Mg4Pd2CuAu (space group R-3m) by r2SCAN meta-GGA -> energy above hull 36 meV/atom, cohesive energy 3.32 eV/atom, states at Fermi level 0.34 per eV per atom, unenhanced Sommerfeld coefficient 6.32 mJ/(mol K²), density 7.38 g/cm³, formation energy with spin-orbit coupling -0.527 eV/atom
RuCo2Ni (space group Cm, monoclinic), (010) in-plane biaxial strain of +1.5% by PBEsol+DMFT -> electronic heat capacity coefficient γ 38.244 mJ/(mol K²)